| Formula | Symmetry | Functional | Result |
|---|---|---|---|
| tetragonal In3PtSr | #107 | DFT (r2SCAN) | cell volume V 257.0 Å³; number of formula units Z 2 |
| rhombohedral TiBe2GeO6 | #146 | DFT (PBE) | cell volume V (hexagonal axes, Z = 3) 297.7 Å³ |
| tetragonal CoCsC4O4 | #82 | DFT (PBEsol) | cell volume V (20 atoms) 375.1 Å³ |
| monoclinic C18H8O4 | #14 | rVV10 | cell volume V (Z = 4) 1180 Å³ |
| Ag2TeS3 | Cmc21 | r²SCAN+rVV10 | cell volume V 556.8 Å³; number of formula units Z 4 |
| orthorhombic GaNiCo2 | #63 | DFT (r2SCAN) | cell volume V (Z = 4) 182.1 Å³ |
| rhombohedral NiMgY2O6 | #148 | r²SCAN+U | cell volume V (hexagonal axes, Z = 3) 317.7 Å³ |
| tetragonal Sn2Ag | #139 | DFT (PBEsol) | cell volume V (6 atoms) 137.5 Å³ |
| orthorhombic Cd8SeTe7 | #25 | DFT (r2SCAN) | cell volume V 550.6 Å³; number of formula units Z 1; volume per atom 34.41 Å³ |
| orthorhombic TiZrN2I2 | #25 | PBE+D3(BJ) | cell volume V (6 atoms) 133.1 Å³ |
| hexagonal AuKSb | #194 | r²SCAN+rVV10 | cell volume V (6 atoms) 186.6 Å³ |
| cubic TaTlSr2O6 | #225 | r²SCAN-L | cell volume V 579.8 Å³; number of formula units Z 4; volume per atom 14.50 Å³ |
| cubic Ir21B6Sn2 | #225 | DFT (PBEsol) | cell volume V (116 atoms) 1494 Å³; volume per atom 12.88 Å³ |
| rhombohedral GaZnAsS | #160 | DFT (PBEsol) | cell volume V (hexagonal axes) 252.3 Å³; number of formula units Z 3; volume per atom 21.02 Å³ |
| BaMnPF | P4/nmm | HISS | cell volume V 174.3 Å³; number of atoms in the cell 8; volume per atom 21.79 Å³ |
| Ti2MnB2 | P4/mbm | DFT (r2SCAN) | cell volume V 103.3 Å³; number of formula units Z 2 |
| Sn2TeSe2 | R-3m | r²SCAN+rVV10 | cell volume V (hexagonal axes) 415.8 Å³; number of formula units Z 3 |
| hexagonal Ta2HfB2C2 | #194 | DFT (r2SCAN) | cell volume V (Z = 2) 147.8 Å³ |
| LuPaRh2 | Pmn21 | DFT (r2SCAN) | cell volume V (8 atoms) 165.7 Å³ |
| cubic Laves phase LaAl2 | Fd-3m | PET-OMAD-S (machine-learned potential) | cell volume V (24 atoms) 517.2 Å³ |
| triclinic Mg2Ge3O10H4 | #1 | DFT (r2SCAN) | cell volume V 156.2 Å³; number of formula units Z 1 |
| rhombohedral Ga4C3 | #166 | MACE-MPA-0 (machine-learned potential) | cell volume V (hexagonal axes, 21 atoms) 261.1 Å³ |
| PtAuIn4 | R-3m | DFT (PBE) | cell volume V (hexagonal axes, 18 atoms) 427.8 Å³; volume per atom 23.76 Å³ |
| (SCl3)(SO3Cl) | P-3 | r²SCAN+D4 | cell volume V 440.6 Å³; number of formula units Z 2; volume per atom 24.48 Å³ |
| theta-Al2Cu | #140 | DFT (PBE) | cell volume V (12 atoms) 178.9 Å³ |
| Nb2ZrTiO8 | Pmm2 | DFT (PBEsol) | cell volume V 124.5 Å³; number of atoms in the cell 12 |
| Sb4Se4TeS | P2/m | rev-vdW-DF2 | cell volume V (10 atoms) 282.3 Å³ |
| hexagonal SnMn3 | #194 | SevenNet-l3i5 (machine-learned potential) | cell volume V (Z = 2) 114.0 Å³; volume per atom 14.26 Å³ |
| tetragonal Cr2YLiO8 | #119 | DFT (r2SCAN) | cell volume V 304.8 Å³; number of formula units Z 2 |
| tetragonal ScGe3N5 | #87 | DFT (r2SCAN) | cell volume V 968.4 Å³; number of atoms in the cell 72 |
| tetragonal AlAsO4 | #82 | DFT (r2SCAN) | cell volume V 196.6 Å³; number of atoms in the cell 12 |
| orthorhombic AuVTi2 | #40 | BEEF-vdW | cell volume V (16 atoms) 255.2 Å³ |